First-principles data

NaNi₂CoO₆ in C2/m
functional: r²SCAN+U+rVV10
D_calc: 4.46 g cm⁻³
formation energy ΔEcp relative to the most competing phases: 6 meV atom⁻¹

Sr₂Zn₃CdO₆ in C2
functional: AM05
remark: doubtful
directional harmonic mean hole mass ⟨1/mh*⟩⁻¹: 1.077 m_0